Calculated properties

| formula | space group | system | functional | result |
|---|---|---|---|---|
| hexagonal AcAgHg | P6̄m2 | - | r2SCAN | λ at the reflectance dip 410 nm; reflectivity at the dip 40 % |
| hexagonal U₂Co₃Si | P6₃/mmc | - | r2SCAN+SOC | total magnetic moment per atom 0.3 μ_B/atom |
| YSc2In2N5 | Imm2 | - | HISS+SOC | theoretical band-gap energy 2.9 eV |
| triclinic BaY₂WTe₆ | P1̄ | - | r2SCAN | total magnetic moment per atom 0.0 μ_B/atom |
| triclinic Sr₅W₂N₇ | P1̄ | - | r2SCAN | E(VB) − E(VB−1) 1.25 eV |
| triclinic C₁₉H₁₅BrO₃ | P1̄ | - | r2SCAN+rVV10 | distance between the nearest carbon and hydrogen atoms 1.08 Å; distance between the nearest carbon and oxygen atoms 1.21 Å; shortest C–C bond length 1.34 Å; distance between the nearest carbon and bromine atoms 1.90 Å |
| F-43m InAs(110) on Pbcn CaB2O4(001) | - | - | r2SCAN+rVV10 | ideal work of separation 0.384 J m⁻²; shortest distance across the interface 2.24 Å; interfacial dipole 0.838 eV |
| B2 cobalt monosilicide | - | Co_Si–Si_Co double antisite, charge: 0 | r2SCAN | antisite pair formation energy (nearby sites) 2.49 eV |